1. ZrSnS4 (I-4): r2SCAN cell volume per atom 29.8 A^3/atom